Q: What does r²SCAN give for monoclinic Zn<sub>3</sub>Ti<sub>2</sub>GeN<sub>6</sub> (Cm)?
A: The volume of the conventional unit cell (24 atoms) is 283.7 Å³ and the volume per atom is 11.82 Å³.

Q: What does r²SCAN give for wurtzite Si<sub>0.5</sub>Ge<sub>0.5</sub>?
A: The cell volume V (4 atoms) is 85.13 Å³ and the volume per atom is 21.28 Å³.

Task: estimate the r²SCAN result for hexagonal MgRu<sub>5</sub> (P6<sub>3</sub>/mcm).
Answer: unit cell volume 167.4 Å³ and number of formula units Z 2

Q: What does r²SCAN give for trigonal ScCu<sub>3</sub>Ga<sub>2</sub>O<sub>6</sub> (P-3m1)?
A: The volume of the unit cell is 138.0 Å³ and the number of formula units Z is 1.